DFT results

Calculations on negative charge carriers (e⁻) in ordered Hf₀.₇₅Zr₀.₂₅S₂ (R3̄m) with HSE06+SOC yield a 600 K Seebeck coefficient when doped to 1e+18 carriers per cubic centimeter of -630 μV/K, a 600 K Seebeck coefficient when doped to 1e+19 carriers per cubic centimeter of -433 μV/K, a 600 K Seebeck coefficient when doped to 1e+20 carriers per cubic centimeter of -242 μV/K and a 600 K Seebeck coefficient when doped to 1e+21 carriers per cubic centimeter of -88 μV/K.
With HSE06+SOC, we obtain for holes in the valence band of Cd(H₂PO₃)₂·H₂O (P1̄) a 600 K Seebeck coefficient when doped to 1e+18 carriers per cubic centimeter of 780 μV/K, a 600 K Seebeck coefficient when doped to 1e+19 carriers per cubic centimeter of 581 μV/K, a 600 K Seebeck coefficient when doped to 1e+20 carriers per cubic centimeter of 383 μV/K and a 600 K Seebeck coefficient when doped to 1e+21 carriers per cubic centimeter of 189 μV/K.